Computed values

- triclinic Cu3V2F12·12H2O [P-1, #2]: r2SCAN+U ratio of bulk modulus to shear modulus 2.12, longitudinal acoustic velocity 4.54 km/s, shear-wave speed c_s 2.44 km/s, average speed of sound 2.73 km/s, θ_D 397 K, minimal lattice thermal conductivity (k_min) 1.3 W/(m K)
- hexagonal BaFe2O4 (barium monoferrite) [P6_322, #182], transition: Néel: HSE06 fit to orders MFA antiferromagnetic ordering temperature T_N by total-energy mapping with the HSE06 hybrid functional 1372 K, Weiss temperature θ from exchange constants fitted to HSE06 spin-configuration energies -1414 K, magnon bandwidth W from a fit to HSE06 energies of magnetic configurations 141 meV, spin-wave velocity (HSE06, total-energy mapping) 45.3 km/s
- monoclinic SrAuO2 [C2/m, #12], uniaxial [010] strain of -1.5%, laterally clamped: MS-B86bl electron band mass 0.54 mₑ
- hexagonal Sr2Pt7In12 [P-6, #174]: DFT (r2SCAN) ⟨q_Bader⟩(Sr) 1.44 e, ⟨q_Bader⟩(Pt) -1.36 e, ⟨q_Bader⟩(In) 0.55 e
- Y2Pt4CuSi3 [P-4m2]: DFT (r2SCAN) theoretical bandgap 0.0 eV
- FeNiP [P4/nmm]: DFT (r2SCAN) intraband plasma frequency 1.84 eV, root-mean-square Fermi velocity 2.23 ×10⁵ m/s, resistivity–mean free path product (ρλ) 35.3 ×10⁻¹⁶ Ω m², ω_p,min 1.79 eV, Drude plasma energy (maximum over directions) 1.93 eV, ρλ product along the best axis 35.1 ×10⁻¹⁶ Ω m²
- tetragonal ZnBe3O4 [I-42m, #121]: DFT (r2SCAN) magnitude of C_Q(O) 0.785 MHz, highest O NQR frequency 0.217 MHz
- trigonal AcScTeO6 [P312, #149], neutral Sc self-interstitial, 27-atom supercell: mBEEF net spin magnetization integrated over the cell 1 μB, largest on-site spin moment 0.206 μB
- Ti2Fe [I4/mmm], (110) surface, 12.5 Å film: DFT (r2SCAN) near-Fermi-level density of states (DOS, window half-width ≈ 0.2 eV) 0.843 states/eV per atom
- cubic SrMgLa2 [Fm-3m, #225]: hybrid DFT (HSE06) lowest ω_opt(Γ) (< 0 if imaginary) 90.72 1/cm
- o-hafnium oxide [Pca2_1, #29], Sr-Ti pair (Sr_Hf–Ti_Hf): PBE0 (2-/3-) defect level above the top of the valence band 4.57 eV, (3-/4-) defect level above the top of the valence band 6.10 eV
- CaHgO2 [R-3m], holes: HSE06 with spin–orbit coupling maximum power factor divided by relaxation time at 300 K 11 ×10¹⁰ W/(m K² s), maximum power factor divided by relaxation time at 600 K 33 ×10¹⁰ W/(m K² s), maximum power factor divided by relaxation time at 900 K 54 ×10¹⁰ W/(m K² s)
- CsRbCaCl4 [I4mm]: DFT (r2SCAN) lowest ω_opt(Γ) (< 0 if imaginary) 25.62 1/cm, mean high-frequency relative permittivity 2.415, long-wavelength index of refraction (isotropic average) 1.554, signed birefringence (n_ε − n_ω) 0.001
- tetragonal SrAg2GaGe [I4mm, #107]: DFT (r2SCAN) (remark: metallic, and in good metals electrons carry most of the heat) electronic thermal conductivity κ_e at 300 K estimated using the Wiedemann-Franz law 44 W/(m K), ratio of bulk modulus to shear modulus 2.22, longitudinal acoustic velocity 3.94 km/s, shear-wave speed c_s 2.09 km/s, average speed of sound 2.33 km/s, θ_D 249 K, minimal lattice thermal conductivity (k_min) 0.58 W/(m K)
- rhombohedral Zr3O2 [R-3c, #167]: DFT (r2SCAN) d_NN(Zr–O) 2.26 Å
- strontium oxide (100) [Fm-3m]/bismuth metasilicate (110) [Cmc2_1] junction: r2SCAN+rVV10 work of separation (WoS) 0.91 J/m², shortest interfacial contact distance 2.11 Å, interface dipole Δ -0.51 eV
- monoclinic Cu2VBr6 [C2/c, #15]: r2SCAN+U+rVV10 transport spin polarization 100 %
- triclinic Ba2Cu3F12 [P-1, #2]: DFT (r2SCAN) formation energy per atom -2.7 eV/atom
- hexagonal Ba2Zn2Sb2O [P6_3/mmc, #194]: r2SCAN and r2SCAN+rVV10 static k value 18
- ZnCrF6 [R-3], +1.2% uniaxial strain along [0001]: hybrid DFT (HSE06) lowest ω_opt(Γ) (< 0 if imaginary) 92.48 1/cm
- tetragonal Ti8Co3Ag [P4/mmm, #123]: DFT (r2SCAN) d_NN(Ti–Co) 2.59 Å, first-neighbor distance r(Ti–Ti) 2.80 Å, d_NN(Ti–Ag) 2.90 Å
- Na3Dy2TmTe6 [C2/m]: r2SCAN+rVV10 shifted to the HSE06 gap long-wavelength refractive index 2.61, ion-clamped dielectric constant 6.82, optical constant n at 589 nm 2.93, Δn (long-wavelength limit) 0.173, birefringence at a wavelength of 589 nm 0.308, threshold energy for direct absorption of 1 per micrometer 2.92 eV
- rhombohedral MgMnF6 [R-3, #148]: r2SCAN+U with the gap of HSE06, with independent particles imaginary refractive index k of the film at 248 nm 0.00, thin-film refractive index (n) at λ = 248 nm 1.83
- orthorhombic Rb2NaCoF6 [Immm, #71]: r2SCAN+U atomic volume 15 Å3/atom
- trigonal AcCoRuO6 [P312, #149]: r2SCAN+U magnetization 0.20 T, spin polarization at the Fermi level 100 %
- monoclinic KCeNbO5 [C2/c, #15]: DFT (r2SCAN) effective mass of holes in the c direction 0.60 mₑ, hole eff. mass (b direction) 34 mₑ
- Mo5Ge3 (110) [I4/mcm]/copper (110) [Fm-3m] junction: r2SCAN+rVV10 work of separation (WoS) 3.61 J/m², shortest interfacial contact distance 2.34 Å, Φ(Mo5Ge3) − Φ(Cu) -0.0401 eV
- SbP5 [Cm]: r2SCAN+rVV10 and r2SCAN 11 component of the elastic stiffness tensor in Voigt notation 43.5 GPa, 12 component of the elastic stiffness tensor in Voigt notation 34.4 GPa, 13 component of the elastic stiffness tensor in Voigt notation 4.7 GPa, 22 component of the elastic stiffness tensor in Voigt notation 158 GPa, 23 component of the elastic stiffness tensor in Voigt notation 9.2 GPa, 33 component of the elastic stiffness tensor in Voigt notation 15.2 GPa
- monoclinic ZrO2 (zirconia) [C2/m, #12]: DFT (r2SCAN) d_NN(Zr–O) 2.05 Å
- trigonal Bi2GaSnTe6 [P3m1, #156]: r2SCAN+rVV10 calculated density 6.79 g/cm³, E_compound − E_competing phases 48 meV per atom, cohesive energy 2.91 eV/atom, density of states at the Fermi level 0.28 per eV per atom
- rhombohedral GaRhF6 [R-3, #148], hole transport: r2SCAN with spin–orbit coupling (remark: The holes are so heavy that they may hop rather than move in bands, which the calculation assumes) 600 K Seebeck coefficient when doped to 1e+18 carriers per cubic centimeter 867 μV/K, 600 K Seebeck coefficient when doped to 1e+19 carriers per cubic centimeter 668 μV/K, 600 K Seebeck coefficient when doped to 1e+20 carriers per cubic centimeter 470 μV/K, 600 K Seebeck coefficient when doped to 1e+21 carriers per cubic centimeter 269 μV/K
- Ti2FeGe2 [C2/m]: DFT (r2SCAN) 3d-projected local density of states at the Fermi level per eV per titanium atom 0.75, 3d-projected local density of states at the Fermi level per eV per iron atom 0.65, 4s-projected local density of states at the Fermi level per eV per germanium atom 0.006, 4p-projected local density of states at the Fermi level per eV per germanium atom 0.086